DFT results

| compound | symmetry | method | remark | result |
|---|---|---|---|---|
| orthorhombic AuBa₂Ge₃ | Fmmm | r²SCAN | - | unit cell volume 1338 Å³; number of atoms in the cell 48 |
| rhombohedral Si₂CGe | R3m | PET-OMat-S (machine-learned potential) | - | unit cell volume (hexagonal axes) 184.1 Å³; number of formula units Z 3; volume per atom 15.34 Å³ |
| rhombohedral ZrSiS₄ | R-3m | MACE-MPA-0 (machine-learned potential) | doubtful: it relaxed to a cell whose proportions differ from the given one's by over 8% | unit cell volume (hexagonal axes, Z = 3) 327.0 Å³ |
| rhombohedral BAlNP | R3m | GGA-PBEsol | - | unit cell volume (hexagonal axes) 137.3 Å³; number of formula units Z 3 |
| MoTaW2 | P4/mmm | LDA | - | unit cell volume (4 atoms) 62.92 Å³; volume per atom 15.73 Å³ |
| orthorhombic Ni₂ZrY | Amm2 | r²SCAN | - | unit cell volume (Z = 2) 144.8 Å³ |
| triclinic Li₂N₈H₂₄Te₂ | P-1 | r2SCAN+rVV10 | - | unit cell volume 357.1 Å³; number of atoms in the cell 36 |
| MoCoGaC | P-6m2 | HISS | - | unit cell volume (8 atoms) 91.48 Å³ |
| Pd8Pt2Te | C2/m | r²SCAN | - | unit cell volume 340.8 Å³; number of atoms in the cell 22 |
| Pb3SnHf2O9 | P4/mmm | GGA-PBEsol | - | unit cell volume (15 atoms) 206.3 Å³; volume per atom 13.75 Å³ |
| rhombohedral AlGaAsSb | R3m | PET-OMat-S (machine-learned potential) | - | unit cell volume (hexagonal axes, 12 atoms) 324.7 Å³; volume per atom 27.06 Å³ |
| monoclinic SnPtS₄ | P2/m | r2SCAN+rVV10 | - | unit cell volume 125.5 Å³; number of formula units Z 1 |
| monoclinic tungsten(VI) dioxydiiodide | C2/c | HSE06+D3 | - | unit cell volume (Z = 4) 481.4 Å³ |
| tetragonal NiLaN | P4₂/mmc | BEEF-vdW | - | unit cell volume 101.2 Å³; number of formula units Z 2; volume per atom 16.87 Å³ |
| tetragonal AgRaPoF | P4/nmm | r²SCAN | - | unit cell volume (Z = 2) 221.3 Å³; volume per atom 27.67 Å³ |
| Cd3SSeTe | Imm2 | LDA | - | unit cell volume 339.7 Å³; number of atoms in the cell 12; volume per atom 28.31 Å³ |
| trigonal CdMg₂Rb₃Cl₉ | P-3m1 | r2SCAN+rVV10 | - | unit cell volume (Z = 1) 384.0 Å³ |
| rhombohedral NdKTe₂ | R-3m | MACE-MPA-0 (machine-learned potential) | - | unit cell volume (hexagonal axes) 462.2 Å³; number of formula units Z 3; volume per atom 38.52 Å³ |
| Pb3SnTi2O9 | Cmmm | GGA-PBEsol | - | unit cell volume (30 atoms) 376.8 Å³; volume per atom 12.56 Å³ |
| Ag2InGaS4 | I-4 | HSE06+D3 | - | unit cell volume 356.5 Å³; number of formula units Z 2; volume per atom 22.28 Å³ |
| tetragonal HfRb₂Cl₄Br₂ | I4/mmm | SevenNet-l3i5 (machine-learned potential) | - | unit cell volume 603.5 Å³; number of atoms in the cell 18 |
| tetragonal Cr₂V | I4/mmm | BLYP | - | unit cell volume (Z = 2) 74.77 Å³ |
| rhombohedral GaIn₆NAs₆ | R3m | GFN1-xTB (tight binding) | - | unit cell volume (hexagonal axes, Z = 3) 1083 Å³ |
| rhombohedral Mo₃V₂ | R-3m | HSE03 | - | unit cell volume (hexagonal axes) 216.3 Å³; number of atoms in the cell 15; volume per atom 14.42 Å³ |